Computed values

Formula; Theory; Remark; Result
monolayer antimonene on TiN(110); r2SCAN+rVV10; the sheet didn't stay whole; "unrelaxed work of separation W_sep 2.201 J/m^2; interfacial separation d_int 2.451 angstrom; work function Φ of the contact 3.060 eV; vacuum-level shift ΔE_vac upon sheet adsorption 0.908 eV"
monolayer WS2 on HfN(100); r2SCAN+rVV10; -; "unrelaxed work of separation W_sep 1.16 J/m^2; interfacial separation d_int 2.83 angstrom; work function Φ of the contact 2.27 eV; vacuum-level shift ΔE_vac upon sheet adsorption 1.88 eV"
monolayer Sb2Te3 on Al(100); r2SCAN+rVV10; -; "unrelaxed work of separation W_sep 0.538 J/m^2; interfacial separation d_int 2.74 angstrom; work function Φ of the contact 4.40 eV; vacuum-level shift ΔE_vac upon sheet adsorption -0.0277 eV"
Cu(100)–monolayer PtS2 interface; r2SCAN+rVV10; -; "unrelaxed work of separation W_sep 1.34 J/m^2; interfacial separation d_int 2.07 angstrom; work function Φ of the contact 4.65 eV"
monolayer InSe on Ir(111); r2SCAN+rVV10; -; "unrelaxed work of separation W_sep 0.896 J/m^2; interfacial separation d_int 2.437 angstrom; work function Φ of the contact 5.644 eV; vacuum-level shift ΔE_vac upon sheet adsorption -0.977 eV"
Ta(111)–monolayer phosphorene interface; r2SCAN+rVV10; the sheet didn't stay whole; "unrelaxed work of separation W_sep 6.024 J/m^2; interfacial separation d_int 1.423 angstrom; work function Φ of the contact 3.917 eV; vacuum-level shift ΔE_vac upon sheet adsorption 0.982 eV"
Hf(10-10)–monolayer PtSe2 interface; r2SCAN+rVV10; the sheet didn't stay whole; "unrelaxed work of separation W_sep 4.24 J/m^2; interfacial separation d_int 1.85 angstrom; work function Φ of the contact 3.98 eV; vacuum-level shift ΔE_vac upon sheet adsorption 0.811 eV"
RuO2(110)–monolayer BiOI interface; r2SCAN+rVV10; -; "unrelaxed work of separation W_sep 0.415 J/m^2; interfacial separation d_int 2.353 angstrom; work function Φ of the contact 5.489 eV; vacuum-level shift ΔE_vac upon sheet adsorption -0.442 eV"